DFT results

r2SCAN meta-GGA predicts that ScSnNbO6 in P42nm has a refractive indices for light polarised (across c) of 2.151 and a refractive indices for light polarised (along c) of 2.280. r2SCAN meta-GGA gives Zr$_3$Lu$_4$O$_{12}$ in P1 a refractive indices for light polarised (at θ = 42° from z and φ = 69° from x) of 2.052, a refractive indices for light polarised (at θ = 81° from z and φ = 169° from x) of 2.092 and a refractive indices for light polarised (at θ = 49° from z and φ = −93° from x) of 2.100. r2SCAN and r2SCAN+rVV10 predicts that BiInSe3 in R3m has a refractive indices for light polarised (across c) of 3.626 and a refractive indices for light polarised (along c) of 3.124. r2SCAN meta-GGA gives AgBS$_2$ in P2$_1$ a refractive indices for light polarised (at θ = 86° from z and φ = 0° from x) of 2.275, a refractive indices for light polarised (along b) of 2.438 and a refractive indices for light polarised (at θ = 4° from z and φ = 180° from x) of 2.659. r2SCAN meta-GGA predicts that AlCuGeSe$_4$ in I$\bar{4}$ has a refractive indices for light polarised (across c) of 2.902 and a refractive indices for light polarised (along c) of 2.822. r2SCAN meta-GGA gives Al$_2$Cu$_2$TeSe$_3$ in C2 a refractive indices for light polarised (along b) of 2.724. r2SCAN meta-GGA gives La(CO3)F in P-62m a refractive indices for light polarised (across c) of 1.720 and a refractive indices for light polarised (along c) of 1.843. r2SCAN meta-GGA gives tungsten(IV) telluride in P$\bar{6}$m2 a refractive indices for light polarised (across c) of 4.119 and a refractive indices for light polarised (along c) of 2.583.